First-principles data

PET-OMat-S (machine-learned potential) run on LaCoSi2 (Cmcm) finished: unit cell volume (Z = 4) = 286.8 Å³, volume per atom = 17.92 Å³
GFN1-xTB (tight binding) run on SiC (No. 194) finished: unit cell volume = 38.25 Å³, number of formula units Z = 2
r2SCAN+rVV10 run on Nd2BiO2 (P-3m1) finished: unit cell volume (5 atoms) = 108.4 Å³
r2SCAN+D3(BJ) run on Sb2S2Se (R3m) finished: unit cell volume (hexagonal axes, 15 atoms) = 375.6 Å³
DFT (r2SCAN) run on Al2S2Se (No. 44) finished: unit cell volume = 228.3 Å³, number of atoms in the cell = 10
DFT (r2SCAN) run on CoZn5 (No. 189) finished: unit cell volume = 78.60 Å³, number of formula units Z = 1
DFT (r2SCAN) run on Nb7Tl2C6 (No. 164) finished: unit cell volume = 202.9 Å³, number of formula units Z = 1, volume per atom = 13.53 Å³
r2SCAN+rVV10 run on Cu2TeCl6 (R-3) finished: unit cell volume (hexagonal axes) = 634.2 Å³, number of atoms in the cell = 27
hybrid DFT (HSE06) run on Sc2GeO4 (No. 227) finished: unit cell volume = 737.3 Å³, number of atoms in the cell = 56
DFT (LDA) run on SnBiO2Cl (I4mm) finished: unit cell volume = 179.6 Å³, number of formula units Z = 2
rVV10 run on ZrTaSnS6 (P3m1) finished: unit cell volume = 199.4 Å³, number of formula units Z = 1
r2SCAN+D3(BJ)-ATM+SOC run on rock-salt ScSb (Fm-3m) finished: unit cell volume = 200.4 Å³, number of formula units Z = 4
r2SCAN+rVV10 run on CsTlPuSe3 (No. 11) finished: unit cell volume = 394.6 Å³, number of atoms in the cell = 12, volume per atom = 32.88 Å³
AM05 run on B4SbAs3 (P-43m) finished: unit cell volume (Z = 1) = 117.2 Å³
r2SCAN+rVV10 run on MnNBr (Pmmn) finished: unit cell volume (6 atoms) = 99.72 Å³
DFT (r2SCAN) run on Ba2InIrO6 (No. 12) finished: unit cell volume = 867.6 Å³, number of formula units Z = 6
PET-OMat-S (machine-learned potential) run on MnIr (No. 51) finished: unit cell volume = 50.91 Å³, number of atoms in the cell = 4, volume per atom = 12.73 Å³
DFT (r2SCAN) run on RbKMg2F6 (Fm-3m) finished: unit cell volume = 517.6 Å³, number of formula units Z = 4
r2SCAN+rVV10 run on Mn6SiGe (P4/mmm) (remark: doubtful: the cells may be in different spin or electronic states, so their differences needn't come from the stated change) finished: unit cell volume = 99.26 Å³, number of formula units Z = 1
DFT (r2SCAN) run on CaCuAsF (No. 129) finished: unit cell volume = 130.7 Å³, number of formula units Z = 2
DFT (PBEsol) run on Ti2InC (P63/mmc) finished: unit cell volume = 117.3 Å³, number of atoms in the cell = 8
HSE12 run on PtAu2 (No. 164) finished: unit cell volume (3 atoms) = 49.82 Å³
DFT (LDA) run on MoSe3 (No. 182) finished: unit cell volume = 175.2 Å³, number of atoms in the cell = 8
DFT (r2SCAN) run on Sm3AgN (Imma) finished: unit cell volume (20 atoms) = 464.6 Å³